Computed values

formula & space group & measured & method & result \\
\hline
BaS3O9 & P2_1, No. 4 & - & DFT-r2SCAN & high-frequency dielectric constant 2.44; phonon contribution to the static permittivity 3.94; index of refraction 1.56; double refraction 0.056; sub-gap reflectivity R 0.048; electronic polarizability volume 15.9 Å³ per formula unit \\
Sr3CoSb2O9 & C2/m, No. 12 & - & DFT-HSE06 & high-frequency dielectric constant 3.87; index of refraction 1.97; double refraction 0.022; sub-gap reflectivity R 0.106; electronic polarizability volume 22.4 Å³ per formula unit \\
ScIn(AsO4)2 & I-4m2, No. 119 & - & DFT-HSE06 & high-frequency dielectric constant 3.55; index of refraction 1.88; double refraction 0.132; sub-gap reflectivity R 0.094; electronic polarizability volume 15.5 Å³ per formula unit \\
HgBeS2 & Pmn2_1, No. 31 & - & DFT-HSE06 & high-frequency dielectric constant 6.28; index of refraction 2.51; double refraction 0.192; sub-gap reflectivity R 0.185; electronic polarizability volume 11.7 Å³ per formula unit \\
LiGe2N3 & Cmc2_1, No. 36 & - & DFT-HSE06 & high-frequency dielectric constant 4.61; index of refraction 2.15; double refraction 0.052; sub-gap reflectivity R 0.133; electronic polarizability volume 8.65 Å³ per formula unit \\
Ni7(TeO3)6Cl2 & R-3 & - & r2SCAN+U and HSE06 & high-frequency dielectric constant 3.85; phonon contribution to the static permittivity 3.91; index of refraction 1.96; double refraction 0.052; sub-gap reflectivity R 0.106; electronic polarizability volume 56.8 Å³ per formula unit \\
Bi(TeO3)F & Pca2_1, No. 29 & - & DFT-HSE06 & high-frequency dielectric constant 4.37; index of refraction 2.09; double refraction 0.087; sub-gap reflectivity R 0.124; electronic polarizability volume 11.5 Å³ per formula unit \\
TlI3 & Pnma & - & r2SCAN and r2SCAN+rVV10 & high-frequency dielectric constant 6.55; phonon contribution to the static permittivity 14.1; index of refraction 2.56; double refraction 0.771; sub-gap reflectivity R 0.192; electronic polarizability volume 24.4 Å³ per formula unit \\
LaSiF7 & P2_1/m, No. 11 & - & DFT-HSE06 & high-frequency dielectric constant 2.11; index of refraction 1.45; double refraction 0.015; sub-gap reflectivity R 0.034; electronic polarizability volume 7.80 Å³ per formula unit \\
LaTiTaO6 & P312, No. 149 & - & r2SCANh & high-frequency dielectric constant 4.30; minimum optical phonon frequency at q = 0 29 1/cm; wavenumber of the highest vibrational mode at the Brillouin zone center with TO–LO splitting 771 1/cm \\
B2 SrO & - & SrO (NaCl type, Fm-3m): electronic permittivity = 3.31; SrO (rock-salt, Fm-3m): refractive index = 1.87 (at 589 nm) & DFT-HSE06 & high-frequency dielectric constant 3.90; index of refraction 1.98; double refraction 0.000; sub-gap reflectivity R 0.107; electronic polarizability volume 3.51 Å³ per formula unit \\
Rb2Ga2P2S9 & Pmn21 & - & r2SCAN and r2SCAN+rVV10 & high-frequency dielectric constant 3.91; phonon contribution to the static permittivity 2.31; index of refraction 1.98; double refraction 0.037; sub-gap reflectivity R 0.108; electronic polarizability volume 47.4 Å³ per formula unit \\
garnet-type Sr3Y2Ge3O12 & - & - & DFT-HSE06 & high-frequency dielectric constant 3.22; index of refraction 1.79; double refraction 0.000; sub-gap reflectivity R 0.081; electronic polarizability volume 28.6 Å³ per formula unit \\
Rb2LiFeF6 & Fm-3m & - & DFT-HSE06 & high-frequency dielectric constant 2.26; index of refraction 1.50; double refraction 0.000; sub-gap reflectivity R 0.040; electronic polarizability volume 9.74 Å³ per formula unit \\
SrMn(CO3)2 & P-31c, No. 163 & - & HSE06, on the structure from r2SCAN+U & high-frequency dielectric constant 2.72 \\
YFeF5 & C2/c, No. 15 & - & DFT-HSE06 & high-frequency dielectric constant 2.14; index of refraction 1.46; double refraction 0.013; sub-gap reflectivity R 0.035; electronic polarizability volume 6.91 Å³ per formula unit \\
half-Heusler TiPdSn & F-43m, No. 216 & - & DFT-r2SCAN & high-frequency dielectric constant 21.7; phonon contribution to the static permittivity 5.59; index of refraction 4.66; double refraction 0.000; sub-gap reflectivity R 0.418; electronic polarizability volume 12.2 Å³ per formula unit \\
Mg2InSbN4 & Pmn21 & - & DFT-r2SCAN & high-frequency dielectric constant 5.46; phonon contribution to the static permittivity 4.04; index of refraction 2.34; double refraction 0.127; sub-gap reflectivity R 0.161; electronic polarizability volume 15.9 Å³ per formula unit \\
NaCuO & I4/mmm & - & DFT-r2SCAN & high-frequency dielectric constant 4.35; phonon contribution to the static permittivity 2.05; index of refraction 2.09; double refraction 0.216; sub-gap reflectivity R 0.124; electronic polarizability volume 5.62 Å³ per formula unit \\
Ag2ZnSiO4 & Pc, No. 7 & - & DFT-HSE06 & high-frequency dielectric constant 3.60; index of refraction 1.90; double refraction 0.014; sub-gap reflectivity R 0.096; electronic polarizability volume 11.5 Å³ per formula unit \\
Ba3BPS7 & Pnma, No. 62 & - & r2SCAN and r2SCAN+rVV10 & high-frequency dielectric constant 4.57; phonon contribution to the static permittivity 6.70; index of refraction 2.14; double refraction 0.117; sub-gap reflectivity R 0.131; electronic polarizability volume 39.8 Å³ per formula unit \\
ZnBeSe2 & Pmn2_1, No. 31 & - & DFT-r2SCAN & high-frequency dielectric constant 5.99; phonon contribution to the static permittivity 2.61; index of refraction 2.45; double refraction 0.035; sub-gap reflectivity R 0.176; electronic polarizability volume 11.8 Å³ per formula unit \\
SrLa2Te4 & I-42d, No. 122 & - & DFT-HSE06 & high-frequency dielectric constant 8.99; index of refraction 3.00; double refraction 0.022; sub-gap reflectivity R 0.250; electronic polarizability volume 40.1 Å³ per formula unit \\
Cu3Al13O26H10 & R-3m & - & DFT-r2SCAN & high-frequency dielectric constant 3.51; minimum optical phonon frequency at q = 0 15 1/cm; wavenumber of the highest vibrational mode at the Brillouin zone center with TO–LO splitting 2069 1/cm; average frequency of the IR-active modes 278 1/cm \\
Sr2Cu3O4Br2 & I4/mmm, No. 139 & - & DFT-HSE06 & high-frequency dielectric constant 3.76; index of refraction 1.94; double refraction 0.231; sub-gap reflectivity R 0.102; electronic polarizability volume 23.1 Å³ per formula unit \\
K2AuP & Cmcm, No. 63 & - & DFT-HSE06 & high-frequency dielectric constant 5.98; index of refraction 2.44; double refraction 0.721; sub-gap reflectivity R 0.176; electronic polarizability volume 16.2 Å³ per formula unit \\
BaZnOTe & P6_3mc, No. 186 & - & r2SCAN and r2SCAN+rVV10 & high-frequency dielectric constant 5.53; phonon contribution to the static permittivity 5.53; index of refraction 2.35; double refraction 0.309; sub-gap reflectivity R 0.163; electronic polarizability volume 14.6 Å³ per formula unit \\
LaPdF6 & P-1, No. 2 & - & r2SCAN and HSE06 & high-frequency dielectric constant 2.92; phonon contribution to the static permittivity 7.33; index of refraction 1.71; double refraction 0.170; sub-gap reflectivity R 0.068; electronic polarizability volume 10.1 Å³ per formula unit \\
BaPdF4 & I4/mcm, No. 140 & - & DFT-HSE06 & high-frequency dielectric constant 2.46; index of refraction 1.57; double refraction 0.035; sub-gap reflectivity R 0.049; electronic polarizability volume 8.12 Å³ per formula unit \\
AgC3O2N4H3 & P-1 & - & DFT-HSE06 & high-frequency dielectric constant 2.89; index of refraction 1.70; double refraction 0.208; sub-gap reflectivity R 0.067; electronic polarizability volume 12.2 Å³ per formula unit \\
BaSn(SO4)2 & P-3, No. 147 & - & DFT-HSE06 & high-frequency dielectric constant 2.87; index of refraction 1.69; double refraction 0.027; sub-gap reflectivity R 0.066; electronic polarizability volume 17.4 Å³ per formula unit \\
Ag2ZnZr2F14 & C2/m, No. 12 & - & DFT-HSE06 & high-frequency dielectric constant 2.62; index of refraction 1.62; double refraction 0.218; sub-gap reflectivity R 0.056; electronic polarizability volume 23.0 Å³ per formula unit \\